First-principles data

Mo2CrTaN4 (P-3m1, #164) by PBEsol+DMFT -> Sommerfeld coefficient γ 18.352 mJ/(mol K²)
CrPt6Zn (P4/mmm, #123) by DFT (r2SCAN) -> distance to the convex hull 0.0 meV per atom, cohesive energy per atom 5.24 eV per atom, density of states at the Fermi level 1.20 per eV per atom, band value of the electronic specific heat coefficient 22.64 mJ/(mol K²), volumetric mass density 18.1 g/cm³, formation energy with SOC -0.342 eV per atom
TlAuH2Cl8 (P-1, #2) by r2SCAN+rVV10 -> heat capacity at 50 K and constant volume 110 J/(mol K), heat capacity at 100 K and constant volume 175 J/(mol K), heat capacity at 200 K and constant volume 230 J/(mol K), heat capacity at 298 K and constant volume 253 J/(mol K), heat capacity at 600 K and constant volume 276 J/(mol K), heat capacity at 1000 K and constant volume 287 J/(mol K)
Sc3Cu (Cmcm) by DFT (r2SCAN) -> distance to the convex hull 49 meV per atom, cohesive energy per atom 4.10 eV per atom, density of states at the Fermi level 0.86 per eV per atom, band value of the electronic specific heat coefficient 8.16 mJ/(mol K²), volumetric mass density 3.87 g/cm³
LaGdSi2I2 (P3m1) by r2SCAN+rVV10 -> distance to the convex hull 9 meV per atom, cohesive energy per atom 4.73 eV per atom, density of states at the Fermi level 0.30 per eV per atom, band value of the electronic specific heat coefficient 4.26 mJ/(mol K²), volumetric mass density 5.76 g/cm³, formation energy with SOC -1.209 eV per atom
TlPbZrNbO6 (R3m, #160), element: Zr by harmonic phonons in HSE06 (as a correction to r2SCAN's) -> upper-to-lower edge frequency ratio of the lowest phonon band gap (HSE06, 1 if no gap) 1.03, ZPE (HSE06) 53.3 meV per atom, phonon entropy at 298 K calculated with the HSE06 hybrid functional 262 J/(mol K), heat capacity at 298 K in the harmonic approximation (HSE06) 206 J/(mol K), HSE06 Zr-projected mean phonon frequency 211 1/cm, average Zr force constant calculated with the HSE06 hybrid functional 301 N/m
ordered Hf0.5Zr0.5Si (Pmn2_1, #31) by DFT (r2SCAN) -> distance to the convex hull 1 meV per atom, cohesive energy per atom 6.26 eV per atom, density of states at the Fermi level 0.21 per eV per atom, band value of the electronic specific heat coefficient 0.96 mJ/(mol K²), volumetric mass density 7.82 g/cm³, formation energy with SOC -0.919 eV per atom
amorphous Si0.64Zn0.24Ti0.12O1.76 by r2SCAN+rVV10 (remark: a learned potential made the glass) -> phonon entropy Sph (T = 300 K) 2.00 k_B per atom, zero-point vibrational energy 92.5 meV per atom
columbite magnesium niobate (MgNb2O6) by r2SCAN, quasi-harmonic to first order, at constant pressure, with the electrons' part, if any -> heat capacity at constant pressure at 300 K (r2SCAN) 167.4 J/(mol K)
ordered AmSe1.75S0.25 (P1, #1) by DFT (r2SCAN) -> distance to the convex hull 4 meV per atom, cohesive energy per atom 4.06 eV per atom, density of states at the Fermi level 0.98 per eV per atom, band value of the electronic specific heat coefficient 6.90 mJ/(mol K²), volumetric mass density 9.01 g/cm³, formation energy with SOC -1.601 eV per atom
Ti3Co2Ga4 (C2/m, #12) by DFT (r2SCAN) -> distance to the convex hull 74 meV per atom, cohesive energy per atom 4.31 eV per atom, density of states at the Fermi level 0.41 per eV per atom, band value of the electronic specific heat coefficient 8.64 mJ/(mol K²), volumetric mass density 6.98 g/cm³
RuSbAs (P2_1/c, #14) by DFT (r2SCAN) -> lowest optical-branch frequency at the BZ center (negative for an imaginary mode) 72.66 1/cm, mean linear thermal expansivity at 300 K 7.702 ppm/K, heat-capacity-weighted average of the mode Grüneisen parameters at 300 K 1.442, Cp at 300 K 72.96 J/(mol K), entropy (298.15 K) 103.95 J/(mol K)
Pt8Zn2Si (C2/m) by DFT (r2SCAN) -> distance to the convex hull 83 meV per atom, cohesive energy per atom 5.22 eV per atom, density of states at the Fermi level 0.53 per eV per atom, band value of the electronic specific heat coefficient 13.9 mJ/(mol K²), volumetric mass density 17.07 g/cm³, formation energy with SOC -0.361 eV per atom
Ni5Ga2Al (I4/mmm, #139) by DFT (r2SCAN) -> distance to the convex hull 58 meV per atom, cohesive energy per atom 4.44 eV per atom, density of states at the Fermi level 0.50 per eV per atom, band value of the electronic specific heat coefficient 9.52 mJ/(mol K²), volumetric mass density 8.33 g/cm³
ScTaNi2Pt4 (Pmm2) by DFT (r2SCAN) -> distance to the convex hull 56 meV per atom, cohesive energy per atom 6.27 eV per atom, density of states at the Fermi level 0.54 per eV per atom, band value of the electronic specific heat coefficient 10.16 mJ/(mol K²), volumetric mass density 15.85 g/cm³, formation energy with SOC -0.759 eV per atom
Y5Mg4Pt2 (Pbam) by DFT (r2SCAN) -> distance to the convex hull 0.0 meV per atom, cohesive energy per atom 4.14 eV per atom, density of states at the Fermi level 0.88 per eV per atom, band value of the electronic specific heat coefficient 22.9 mJ/(mol K²), volumetric mass density 5.60 g/cm³, formation energy with SOC -0.601 eV per atom